First-principles data

Pb2CdBr6 (P-31m); DSH; computed bandgap 4.37 eV
C5H6N4 (P-1); HSE06; computed bandgap 4.01 eV
tantalum nickel selenide TaNi2Se6 (C2/m); HSE06; computed bandgap 0.00 eV
rhodium tungsten oxide Rh2WO6 (P42/mnm); HSE06; computed bandgap 1.23 eV
SiSbH (R3m); r²SCAN+D3(BJ) (remark: doubtful: two programs disagree under rev-vdW-DF2); computed bandgap 1.66 eV
intermetallic ScTiRuFe (F-43m), on the lattice of ScZrRuFe; LDA; computed bandgap 0.00 eV
ordered W0.75Mo0.25Te1.5Se0.5 (P3m1); HSE06; computed bandgap 0.60 eV
tetragonal tungsten trioxide (P4/ncc); r2SCAN; computed bandgap 1.53 eV; vs experiment: WO3 (monoclinic, P21/c): band gap = 2.8 eV
HfPtS4 (P-3m1); MN12-SX; computed bandgap 1.50 eV
lithium palladium chloride LiPdCl4 (P-1); r²SCAN+rVV10; computed bandgap 0.88 eV
LaPt2GeSi (P4/nmm); r2SCAN; computed bandgap 0.00 eV
MgBeGe2P4 (I-4), -1.2% biaxial strain in the (001) plane; rSCAN; computed bandgap 1.42 eV
zirconium niobium rhenium sulfide ZrNb2ReS8 (P3m1), -1.6% biaxial strain in the (0001) plane; HISS; computed bandgap 0.00 eV
Mo2TiS2Se4 (P-3m1), on the lattice of Hf2TiS2Se4; optPBE-vdW; computed bandgap 0.00 eV
perovskite rubidium cobalt fluoride; HSEsol; computed bandgap 4.83 eV
omega-phase titanium; HSEsol; computed bandgap 0.00 eV; vs experiment: Ti (hexagonal): band gap = 0 eV (a metal, no gap)
CuAl2SiTe6 (P3); r²SCAN+rVV10; computed bandgap 0.00 eV
K2NiF4-type Ca2SiO4 (I4/mmm); DD-RSH-CAM; computed bandgap 7.92 eV
VMoO5 (vanadyl molybdate) (P4/n), on the r2SCAN+U+rVV10 structure; G0W0@r²SCAN; computed bandgap 2.32 eV; vs experiment: optical gap = 0.9 eV (direct allowed plot, lower of two edges, photoacoustic spectroscopy)
calcium ferrite-type strontium indate, -0.8% biaxial strain in the (001) plane; r²SCAN+D3(BJ); computed bandgap 2.67 eV; vs experiment: unstrained SrIn2O4 (tunnel structure, Pnma): band gap = 3.6 eV
C20H14OS (P21/m); HSE06; computed bandgap 1.87 eV
iron tin germanide Fe3Sn2Ge (P6/mmm); HSE06; computed bandgap 0.00 eV
intermetallic Pd3Ag (Pm-3m), -2.25% biaxial strain in the (001) plane; LDA; computed bandgap 0.00 eV
(11-20) CsHSe surface (R3m), 16.8 Å film; HSE06; computed bandgap 3.68 eV